| crystal | symmetry | method | result |
|---|---|---|---|
| NaNbWO6 | Imma | MACE-MPA-0+D3(BJ) (machine-learned potential) | unit cell volume 567.4 Å³; number of atoms in the cell 36 |
| SrAu2GaSn | I-4m2 | r²SCAN | unit cell volume 234.9 Å³; number of formula units Z 2 |
| NaNbSeS | P-6m2 | LDA | unit cell volume (8 atoms) 144.5 Å³; volume per atom 18.06 Å³ |
| CaTi2CrO7 | P21/m | PBE+U | unit cell volume 264.2 Å³; number of formula units Z 2 |
| D022 vanadium trialuminide | - | r²SCAN-L | unit cell volume 114.6 Å³; number of formula units Z 2 |
| Au2CuAgIn8 | I4/mmm | PBEsol | unit cell volume 541.8 Å³; number of atoms in the cell 24; volume per atom 22.58 Å³ |
| Pt5InAl4 | P4/mmm | HSE06 | unit cell volume 151.0 Å³; number of formula units Z 1; volume per atom 15.10 Å³ |
| LuY | P-6m2 | LDA | unit cell volume 56.38 Å³; number of formula units Z 1; volume per atom 28.19 Å³ |
| nickel(II) titanate | Pnma | r²SCAN | unit cell volume (Z = 4) 195.7 Å³ |
| cubic Laves phase HfZn2 | - | SevenNet-l3i5 (machine-learned potential) | unit cell volume (Z = 8) 398.3 Å³; volume per atom 16.59 Å³ |
| YMgAl4 | F-43m | MACE-MPA-0 (machine-learned potential) | unit cell volume 469.3 Å³; number of atoms in the cell 24; volume per atom 19.55 Å³ |
| Pd2Ge | P63/mmc | SevenNet-l3i5 (machine-learned potential) | unit cell volume (6 atoms) 92.44 Å³; volume per atom 15.41 Å³ |
| YAgZrS4 | Imma | HSE06 | unit cell volume 663.5 Å³; number of atoms in the cell 28 |
| CuZn2GaTe4 | I-42m | r²SCAN+rVV10 | unit cell volume 441.0 Å³; number of atoms in the cell 16 |
| Yb2AgPtSb2 | P-4m2 | rMS-RPBEl | unit cell volume 146.2 Å³; number of atoms in the cell 6 |
| layered perovskite NaLaTiO4 | - | r²SCAN | unit cell volume (14 atoms) 185.1 Å³ |